DFT results

Calculations on the (100) surface of PtNi3Al4 [I4/mmm] (6.2 Å film) with HISS (remark: doubtful) yield a DOS near EF (about ±0.2 eV) of 0.322 states/eV per atom.
Calculations on BeSiAsP [Cc] with r2SCAN with spin–orbit coupling yield an intrinsic S at 600 K of -114 μV K⁻¹ and an intrinsic S at 900 K of -50 μV K⁻¹.